MACE-MPA-0 (machine-learned potential) gives cadmium sulfide (CdS) (space group R3m) a lowest optical phonon frequency at Γ (imaginary shown as negative) of 27.33 cm-1.